{"formula": "ScZr2B4N", "sg": "R3m", "xc": "r²SCAN", "unit cell volume (hexagonal axes, 24 atoms) [Å³]": 254.4}
{"formula": "ZrAu5Sb", "sg": "P4/mmm", "xc": "AM05", "unit cell volume [Å³]": 138.8, "number of formula units Z": 1}
{"formula": "CoNiGe2", "sg": "Pmc21", "xc": "PBEsol", "unit cell volume [Å³]": 103.2, "number of atoms in the cell": 8}
{"formula": "BaW24Al4Ge2B24", "sg": "P-42m", "xc": "r²SCAN", "conventional cell volume [Å³]": 643.5, "number of formula units Z": 1}